Computed values

Task: estimate the DFT-r2SCAN result for RbSn2(AsO4)3 (R-3c, No. 167).
Answer: distance to the next valence band 0.00 eV

Task: estimate the r²SCAN+rVV10 result for Ba2ZnBiP (P21/m, No. 11).
Answer: distance to the next valence band 0.49 eV

Task: estimate the DFT-r2SCAN result for chinleite-(Nd) (NaNd(SO4)2·H2O).
Answer: distance to the next valence band 0.00 eV

Q: What does r²SCAN+rVV10 give for K2Na2HgAs2 (R-3m, No. 166)?
A: The distance to the next valence band is 0.00 eV.

Task: estimate the DFT-r2SCAN result for Cs4YAc3O8 (R-3m, No. 166).
Answer: distance to the next valence band 0.00 eV

Task: estimate the DFT-r2SCAN result for SrAl2(P2O7)2 (P-1, No. 2).
Answer: distance to the next valence band 0.04 eV

Task: estimate the DFT-r2SCAN result for silver yttrium molybdate (C2/m, No. 12).
Answer: distance to the next valence band 0.08 eV

Task: estimate the r²SCAN+rVV10 result for Tl2SnS3 (C2/m, No. 12).
Answer: distance to the next valence band 0.51 eV

Task: estimate the r²SCAN+rVV10 result for Bi5Al3Cl12 (R-3c, No. 167).
Answer: distance to the next valence band 0.00 eV

Task: estimate the DFT-r2SCAN result for RbCdPO4 (P21/m, No. 11).
Answer: distance to the next valence band 0.00 eV

Task: estimate the r²SCAN+rVV10 result for Cs3Pm2ErTe6 (C2/m, No. 12).
Answer: distance to the next valence band 0.00 eV

Task: estimate the r²SCAN+rVV10 result for FrTl3Br8 (P-3m1, No. 164).
Answer: distance to the next valence band 0.05 eV

Task: estimate the DFT-r2SCAN result for YbAlPO (Pmc21).
Answer: distance to the next valence band 0.00 eV

Task: estimate the r²SCAN+rVV10 result for BaSr2S3 (P-3m1, No. 164).
Answer: distance to the next valence band 0.00 eV

Task: estimate the DFT-r2SCAN result for KNaSb2O4 (C2, No. 5).
Answer: distance to the next valence band 0.92 eV

Task: estimate the r²SCAN+rVV10 result for barium phosphide (Ia-3, No. 206).
Answer: distance to the next valence band 0.00 eV

Q: What does r²SCAN+rVV10 give for Ba4Sb2SiS11 (Cmc21, No. 36)?
A: The distance to the next valence band is 0.10 eV.

Task: estimate the DFT-r2SCAN result for RbNbO(P2O7) (P21/c, No. 14).
Answer: distance to the next valence band 0.00 eV

Task: estimate the DFT-r2SCAN result for K3Mo2O7Br (P63/mmc, No. 194).
Answer: distance to the next valence band 0.00 eV

Task: estimate the DFT-r2SCAN result for SmCoH6 (R-3m, No. 166).
Answer: distance to the next valence band 0.00 eV

Task: estimate the DFT-r2SCAN result for SrYSi4N7 (P63mc).
Answer: distance to the next valence band 0.33 eV

Q: What does r²SCAN+rVV10 give for C2H4Cl2 (Pnma, No. 62)?
A: The distance to the next valence band is 0.03 eV.

Task: estimate the r²SCAN+rVV10 result for RbRaNbS4 (P21/m).
Answer: distance to the next valence band 0.01 eV

Q: What does DFT-r2SCAN give for Ba2Mg2As2O (C2/m, No. 12)?
A: The distance to the next valence band is 0.01 eV.

Task: estimate the r²SCAN+rVV10 result for Rb2NiSb2 (Cmcm, No. 63).
Answer: distance to the next valence band 0.26 eV

Task: estimate the DFT-r2SCAN result for Ba3MgSb2O9 (P-3m1, No. 164).
Answer: distance to the next valence band 0.00 eV

Q: What does r²SCAN+rVV10 give for Zr3Sn2S8 (C2/m)?
A: The distance to the next valence band is 0.84 eV.

Task: estimate the DFT-r2SCAN result for Na8GeP4 (Fd-3m, No. 227).
Answer: distance to the next valence band 0.00 eV

Task: estimate the r²SCAN+rVV10 result for C15H14BrNO3 (P-1, No. 2).
Answer: distance to the next valence band 0.14 eV

Task: estimate the r²SCAN+rVV10 result for CsCaPmCl6 (P-31c, No. 163).
Answer: distance to the next valence band 0.00 eV

Q: What does r²SCAN+rVV10 give for RbNaAg2Se2 (P-3m1)?
A: The distance to the next valence band is 0.00 eV.

Task: estimate the DFT-r2SCAN result for Ag3SnF7 (Cm, No. 8).
Answer: distance to the next valence band 0.00 eV